{"compound": "KV5Se8", "space_group": "Cm", "method": "DFT (r2SCAN)", "remark": "may be too low, without LO-TO splitting", "phonon cutoff frequency [cm-1]": 308}
{"compound": "L21 TbPd2Sn", "system": "119Sn Mössbauer spectrum", "method": "DFT (r2SCAN)", "Sn isomer shift δ (vs. CaSnO3 or SnO2) [mm/s]": 1.58, "quadrupole splitting ΔEQ of Sn [mm/s]": 0.00}
{"compound": "Cd4MnSe4Te", "space_group": "I-4", "method": "PBEsol+SOC", "highest spin magnetic moment among all atomic sites [μ_B]": 4.267, "maximum on-site orbital magnetic moment (absolute value) [μ_B]": 0.012}
{"compound": "BaSrZnAs2", "space_group": "Cmc2_1", "method": "r2SCAN+rVV10", "Ba 5p PDOS per atom integrated over occupied states": 6.0, "normalized first moment of the occupied Ba 5p projected density of states about the VBM [eV]": -13.43, "Zn 3d PDOS per atom integrated over occupied states": 10, "normalized first moment of the occupied Zn 3d projected density of states about the VBM [eV]": -7.02, "As 4s PDOS per atom integrated over occupied states": 1.8, "normalized first moment of the occupied As 4s projected density of states about the VBM [eV]": -9.96}
{"compound": "MnNbO3F", "space_group": "P2_1/m", "method": "r2SCAN+U", "valence-band separation Ev1 − Ev2 within the VBM spin channel [eV]": 0.00}
{"compound": "Pd6NiAl", "space_group": "P4/mmm", "method": "PET-OMat-S (machine-learned potential)", "remark": "without LO-TO splitting", "ω_max(Γ) [cm-1]": 227}
{"compound": "Nb2Cr2C3", "space_group": "C2/m", "system": "(001) surface, Cr-terminated, with C beneath", "method": "DFT (r2SCAN)", "E_surf [J m⁻²]": 2.10}
{"compound": "Pd12PtAu3", "space_group": "P4/mmm", "method": "r2SCAN with spin–orbit coupling", "μ₀M_spin [T]": 0.18}